{"formula": "CoCr2Se3S", "sg": "Cm", "xc": "DFT (r2SCAN)", "maximum spin moment within an atomic sphere [μB]": 2.72}
{"formula": "cadmium cyanamide", "sg": "R-3m", "case": "shear strain of +3.6% between the [11-20] and [1-100] directions", "xc": "r²SCAN+D3(BJ)", "remark": "without LO-TO splitting", "highest optical phonon frequency at Γ [cm-1]": 2053}
{"formula": "LaYbSn", "sg": "I4/mmm", "xc": "DFT (r2SCAN)", "mean Bader effective charge Q_B of La [e]": 1.33, "mean Bader effective charge Q_B of Yb [e]": 0.77, "mean Bader effective charge Q_B of Sn [e]": -2.09}
{"formula": "Er3CuSnS7", "sg": "P63", "case": "vanadium on the Sn site", "xc": "r²SCAN with HSE06 band edges", "remark": "4f levels left out", "(+/0) charge transition level above the VBM [eV]": 0.87, "(+/0) charge transition level below the CBM [eV]": 1.62, "(0/−) charge transition level above the VBM [eV]": 1.23, "(0/−) charge transition level below the CBM [eV]": 1.26, "(−/3−) charge transition level above the VBM [eV]": 2.26, "(−/3−) charge transition level below the CBM [eV]": 0.22}
{"formula": "Ba3Ga2HfO8", "sg": "P-3m1", "xc": "DFT (r2SCAN)", "remark": "has imaginary modes; without LO-TO splitting", "highest optical phonon frequency at Γ [cm-1]": 813}
{"formula": "zinc-blende Si0.5Ge0.5", "case": "B on the Si site next to a vacant Ge site, ordered mixed crystal", "xc": "hybrid DFT (HSE06)", "remark": "B_Si–v_Ge(-1) can rearrange into a lower defect; another spin is within 0.1 eV", "total magnetic moment in charge state -1 [μB]": 0}
{"formula": "Gd3(BO3)S3", "sg": "P-1", "xc": "DFT (r2SCAN)", "occupation n_2p per O atom": 4.9, "DOS-weighted average of E − E_VBM over occupied O 2p states [eV]": -4.47, "occupation n_3p per S atom": 4.7, "DOS-weighted average of E − E_VBM over occupied S 3p states [eV]": -1.86}
{"formula": "lithium thiogallate", "sg": "I-42d", "xc": "r²SCANh", "magnetic moment [μB per atom]": 0.0}
{"formula": "ordered Sc0.5In0.5N", "sg": "I41/amd", "case": "external pressure of 10 GPa", "xc": "DFT-PBEsol", "wavenumber of the lowest-lying optical phonon at the Brillouin zone centre (negative if imaginary) [cm-1]": 146.8, "average κ_L at 300 K [W/mK]": 18.31, "lattice contribution to the thermal conductivity normal to the c axis at 300 K [W/mK]": 19.01, "c-axis phonon thermal conductivity κ_ph at T = 300 K [W/mK]": 16.89, "κ_l,avg (300 K, no isotope scattering) [W/mK]": 18.32}
{"formula": "orthorhombic indium vanadate", "case": "vacant In site", "xc": "r²SCAN with HSE06 band edges", "emission linewidth at 300 K for electron capture by the -2 charge state [eV]": 0.78}
{"formula": "β-nickel oxalate", "case": "at T = 300 K", "xc": "r²SCAN+U", "frequency below which phonons contribute 50% of κ_L [cm-1]": 88, "frequency below which phonons contribute 90% of κ_L [cm-1]": 211}
{"formula": "Sc6WO12", "sg": "R-3", "case": "interstitial W", "xc": "hybrid DFT (HSE06)", "remark": "further charges may be stable", "(6+/5+) charge transition level above the VBM [eV]": 2.30, "(6+/5+) charge transition level below the CBM [eV]": 2.36, "(5+/4+) charge transition level above the VBM [eV]": 2.49, "(5+/4+) charge transition level below the CBM [eV]": 2.17, "(4+/3+) charge transition level above the VBM [eV]": 2.93, "(4+/3+) charge transition level below the CBM [eV]": 1.73}
{"formula": "14H-silicon carbide", "xc": "DFT (r2SCAN)", "E_above_hull [meV per atom]": 0.0, "cohesive energy E_c [eV per atom]": 6.44, "ρ [g/cm3]": 3.22, "measured": "SiC (2H wurtzite, P63mc): density = 3.2 g/cm³ (single crystal, X-ray density, X-ray diffraction); SiC (phase not stated): cohesive energy = 294.9 kcal/mol"}
{"formula": "In(TeO3)F", "sg": "P21/c", "xc": "r²SCAN and r²SCAN+rVV10", "ε(0)": 11}
{"formula": "Sb3Te2Se2", "sg": "C2/m", "case": "(110) face, d_slab = 12.2 Å", "xc": "DFT (r2SCAN)", "work function [eV]": 4.2}
{"formula": "Mn2Co2NiPtGa2", "sg": "P-4m2", "xc": "DFT (r2SCAN)", "Co–Ga nearest-neighbor distance [Å]": 2.50, "Mn–Co nearest-neighbor distance [Å]": 2.50, "Mn–Ni nearest-neighbor distance [Å]": 2.50, "Pt–Ga nearest-neighbor distance [Å]": 2.58}